vanadium monotelluride (VTe) (space group P4/nmm, No. 129), at 600 K by r²SCAN+rVV10 => median vg of heat-carrying phonons along the direction of lowest κ 1.1 km s⁻¹, median lifetime of phonons carrying heat along the worst-conducting direction 33 ps
In₂VTe₄ (space group P3̄m1, No. 164), at 300 K by r²SCAN+rVV10 => median vg (heat carriers, highest-κ direction) 1.3 km s⁻¹, median phonon scattering time for heat-carrying modes in the direction of best heat conduction 32 ps
CaB₂C₆ (space group Fmm2, No. 42), at 300 K by r2SCAN => median vg (heat carriers, highest-κ direction) 8.9 km s⁻¹, median phonon scattering time for heat-carrying modes in the direction of best heat conduction 3.2 ps
Se2S (space group C2), at 600 K by r²SCAN+rVV10 => median vg (heat carriers, highest-κ direction) 1.9 km s⁻¹, median phonon scattering time for heat-carrying modes in the direction of best heat conduction 2.4 ps
Pd3(AsO4)2 (space group P-1), at 600 K by r2SCAN => median vg (heat carriers, highest-κ direction) 2.5 km s⁻¹, median phonon scattering time for heat-carrying modes in the direction of best heat conduction 9.3 ps
BSeF (space group R3m, No. 160), at 600 K by r²SCAN+rVV10 => thermal-conductivity-weighted median phonon group velocity 3.7 km s⁻¹
ZnSnAsP (space group R3m, No. 160), at 300 K by r2SCAN => median vg of heat-carrying phonons along the direction of lowest κ 1.3 km s⁻¹, median lifetime of phonons carrying heat along the worst-conducting direction 88 ps
NaNiIO6 (space group P312), at 600 K by r2SCAN => median vg (heat carriers, highest-κ direction) 3.0 km s⁻¹, median phonon scattering time for heat-carrying modes in the direction of best heat conduction 4.9 ps